{"formula": "Pd3PtGe2Si2", "sg": "Cm, no. 8", "xc": "MACE-MPA-0 (machine-learned potential)", "volume of the unit cell (32 atoms) [Å³]": 501.4}
{"formula": "ScInAl2O6", "sg": "R3, no. 146", "xc": "SevenNet-l3i5 (machine-learned potential)", "unit cell volume (hexagonal axes) [Å³]": 309.2, "number of formula units Z": 3}
{"formula": "K3NaS2O8", "sg": "P-3m1, no. 164", "xc": "PBEsol", "unit-cell volume [Å³]": 203.5, "number of formula units Z": 1, "volume per atom [Å³]": 14.53}
{"formula": "Y3RuB7", "sg": "Cmcm, no. 63", "xc": "r2SCAN", "volume of the conventional unit cell (Z = 4) [Å³]": 516.6}
{"formula": "TiRh2Al", "sg": "P4/mmm, no. 123", "xc": "PET-OMat-S (machine-learned potential)", "cell volume V (Z = 1) [Å³]": 57.41}
{"formula": "GaAlO3", "sg": "R3m, no. 160", "xc": "LDA", "remark": "doubtful: it relaxed to a cell whose proportions differ from the given one's by over 8%", "conventional cell volume (hexagonal axes, Z = 3) [Å³]": 143.6}
{"formula": "Mg2RhIrO6", "sg": "R3, no. 146", "xc": "r2SCAN", "cell volume (hexagonal axes) [Å³]": 310.2, "number of atoms in the cell": 30}
{"formula": "AlGa3Se4F4", "sg": "P3m1, no. 156", "xc": "PBEsol+D3", "unit cell volume [Å³]": 251.1, "number of formula units Z": 1}
{"formula": "Nb4MnRuIr6", "sg": "C2/m", "xc": "PET-OMat-S (machine-learned potential)", "unit cell volume [Å³]": 366.6, "number of atoms in the cell": 24}
{"formula": "CrTeS", "sg": "R-3m", "xc": "r2SCAN+rVV10", "unit-cell volume (hexagonal axes) [Å³]": 398.3, "number of formula units Z": 6, "volume per atom [Å³]": 22.13}
{"formula": "KBaScF6", "sg": "F-43m, no. 216", "xc": "r2SCAN", "conventional cell volume [Å³]": 567.4, "number of formula units Z": 4, "volume per atom [Å³]": 15.76}
{"formula": "Ti4MoPt", "sg": "P4/mmm", "xc": "PBEsol", "cell volume [Å³]": 93.49, "number of formula units Z": 1}